Calculated properties

1. 1L PdSe2 in contact with 1T-TaS2: r2SCAN+rVV10 unrelaxed work of separation 0.308 J/m², spacing 3.00 Å, work function of the contact 5.19 eV
2. Sr3UO6 (tristrontium uranate) (space group P21/c): r2SCAN hole mass (at 8° from a) 2.3 m_e, hole mass (along b) 2.4 m_e, hole mass (at 8° from the normal to the ab plane) 6.5 m_e
3. IrBiSb (space group P21/c): r2SCAN resistivity times mean free path along worst axis 136 ×10⁻¹⁶ Ω m²
4. K2Mo2O7 (potassium dimolybdate) (space group C2/m): r2SCAN quadrupole coupling size (Mo) 2.10 MHz, highest NQR line (Mo) 0.622 MHz
5. CsInSb (space group C2/m): r2SCAN+rVV10 elastic constant (C11) 64.8 GPa, elastic constant (C12) 9.0 GPa, elastic constant (C13) 14.0 GPa, elastic constant (C22) 45.6 GPa, elastic constant (C23) 16.1 GPa, elastic constant (C33) 27.8 GPa
6. MgBiF6 (space group C2/m): rev-vdW-DF2 density of states within about 0.2 eV of the Fermi level 0.540 states/eV per atom
7. CaW3O9 (space group P21/m): r2SCAN+U formation energy -2.42 eV/atom
8. LaRh2GaSn (space group P4/nmm): r2SCAN interband ε2 (0.5 eV) 65, interband ε2 (0.75 eV) 46, interband ε2 (1 eV) 30, interband ε2 (1.25 eV) 23, interband ε2 (1.5 eV) 15, interband ε2 (2 eV) 19
9. In3AlAsSb3 (space group P3m1): HSE06 (remark: without LO-TO splitting) highest zone-center phonon frequency 317 cm-1
10. Sc2AsSe (space group P63/mmc): r2SCAN logarithmic mean energy of the phonons that couple in r2SCAN 22.4 meV, product of λ and the phonons' mean square energy in r2SCAN 168 meV²
11. Sr2TcO4 (space group I4/mmm): r2SCAN electrons per atom (filled shells, Tc 4d) 4.8, band centre from the valence band top (filled shells, Tc 4d) -3.85 eV, electrons per atom (filled shells, O 2p) 5.1, band centre from the valence band top (filled shells, O 2p) -3.81 eV
12. cobalt triphosphide skutterudite, interstitial H: r2SCAN with HSE06 band edges (remark: further charges may be stable) transition level above valence band (+1/-1) 0.05 eV, transition level below conduction band (+1/-1) 0.14 eV